{"formula": "ReCoGe", "sg": "P63/mmc", "xc": "PBEsol", "unit cell volume (Z = 2) [Å³]": 76.22}